Simulation summary

Within r²SCAN+D3(BJ), TaPt2Se3Te3 (space group P3m1) is found to have a cell volume of 218.0 Å³ and a number of atoms in the cell of 9.

monoclinic C₁₃H₁₄O₂ (space group #4) was studied in r²SCAN+rVV10, where its cell volume equals 499.4 Å³ and its number of atoms in the cell equals 58.

hcp iron (space group #194) was studied in r2SCAN meta-GGA, where its cell volume equals 19.73 Å³ and its number of atoms in the cell equals 2.

orthorhombic NiRh₂Al₅ (space group #25) was studied in PET-OMat-S (machine-learned potential), where its cell volume (8 atoms) equals 113.5 Å³ and its volume per atom equals 14.19 Å³.

tetragonal AuCu₄ (space group #139) was studied in HSE06 hybrid DFT, where its cell volume equals 131.7 Å³, its number of atoms in the cell equals 10 and its volume per atom equals 13.17 Å³.

tetragonal Ba₁₀SrLa (space group #139) was studied in r2SCAN meta-GGA, where its cell volume (24 atoms) equals 1461 Å³.

Within r²SCAN+U, perovskite CrPuO₃ is found to have a cell volume (Z = 4) of 229.2 Å³.

monoclinic In₃Ga₅P₈ (space group #6) was studied in PET-OMat-S (machine-learned potential), where its cell volume (16 atoms) equals 365.5 Å³ and its volume per atom equals 22.84 Å³.

Al (space group Fm-3m) was studied in r2SCAN meta-GGA, where its cell volume (4 atoms) equals 63.81 Å³.

Within r²SCAN+rVV10, monoclinic AgAsSe₃ (space group #4) is found to have a cell volume of 271.7 Å³ and a number of formula units Z of 2.

Within MACE-MPA-0 (machine-learned potential), monoclinic LaScInBiO₆ (space group #6) is found to have a cell volume of 151.8 Å³ and a number of atoms in the cell of 10.

monoclinic Ta₂AsP (space group #7) was studied in PET-OMat-S (machine-learned potential), where its cell volume equals 134.0 Å³ and its number of atoms in the cell equals 8.